First-principles data

Formula, Symmetry, Functional, Remark, Formation energy [eV per atom], experimental value
SrPtGe3, I4mm, PBEsol, -, -0.7, -
Mg2YZn4, I4/mmm, r2SCAN+rVV10+SOC, -, -0.2, -
Ag6PNbS8, P-4m2, SevenNet-l3i5 (machine-learned potential), -, -0.3, -
Cs2HgSn3Se8, P212121, revPBE, it relaxed far from the starting structure, -0.6, -
Fe4Pd5Pt, P4/mmm, r2SCAN, -, -0.1, -
Ba2SrZn, P4/mmm, HSE06, doubtful: it includes the strain energy of another functional's geometry, -0.1, -
C2H10Cr2N2O7, C2/c, r2SCAN+U+rVV10, -, -0.9, -
NiRuAl2, I-4m2, r2SCAN, -, -0.5, -
C40 TiSi2, P6222, PBEsol, -, -0.7, "TiSi2 (orthorhombic, Fddd): formation enthalpy = -42.9 kcal/mol"
Mg4BiSbN, Cmcm, r2SCAN, -, -0.5, -
SrCu3Zn2, Cmcm, r2SCAN, -, -0.2, -
SnGe4O(AsO4)6, R-3, r2SCAN+rVV10, -, -1.5, -